According to PBEsol, SnAuSb (space group F$\bar{4}$3m) has a conventional cell volume of 305.2 Å³ and a number of atoms in the cell of 12.

According to r2SCAN+U, Ba2CrWO6 (space group I4/mmm) has a unit-cell volume of 275.8 Å³ and a number of formula units Z of 2.

According to PET-OMAD-S (machine-learned potential), AlIn$_4$N$_2$As$_3$ (space group R3m) has a unit cell volume (hexagonal axes, 30 atoms) of 646.1 Å³.

According to PBE, AgBaP (space group P6$_3$/mmc) has a unit cell volume (Z = 2) of 158.8 Å³.

According to r2SCAN, MgCoRuZr (space group F$\bar{4}$3m) has a unit cell volume of 244.3 Å³, a number of atoms in the cell of 16 and a volume per atom of 15.27 Å³.

At the PBE level, PdAu3Bi2 (space group R-3m) shows a unit-cell volume (hexagonal axes) of 387.2 Å³ and a number of formula units Z of 3.

At the PET-OMAD-S (machine-learned potential) level, rock salt CsBr shows a cell volume V (Z = 4) of 371.4 Å³ and a volume per atom of 46.42 Å³.

According to r2SCAN-L, AlGa$_2$P$_2$Sb (space group Fmmm) has a volume of the conventional unit cell (Z = 4) of 460.1 Å³ and a volume per atom of 19.17 Å³.

At the PBEsol level, In$_4$AgLa$_5$ (space group P4/mmm) shows a cell volume V of 286.8 Å³ and a number of formula units Z of 1.

According to LDA, AlGaNAs (space group P222$_1$) has a cell volume of 125.4 Å³, a number of atoms in the cell of 8 and a volume per atom of 15.67 Å³.

According to PBEsol, Li$_2$SiO$_3$ (space group Aem2) has a unit-cell volume of 242.4 Å³ and a number of atoms in the cell of 24.

According to LDA, Sc4Hf11NbN16 (space group P4/mmm) has a unit-cell volume (Z = 1) of 351.7 Å³.

According to r2SCAN, Ga$_3$N$_2$As (space group P3m1) has a unit-cell volume (12 atoms) of 176.0 Å³.

At the r2SCAN level, Re$_2$MgN$_4$ (space group Pbcn) shows a cell volume of 300.4 Å³ and a number of atoms in the cell of 28.

According to r2SCAN, NbW$_3$Si$_8$ (space group Cmmm) has a cell volume of 328.7 Å³, a number of atoms in the cell of 24 and a volume per atom of 13.69 Å³.

According to r2SCAN, Pt$_3$LuB (space group P4mm) has a cell volume V (5 atoms) of 77.45 Å³ and a volume per atom of 15.49 Å³.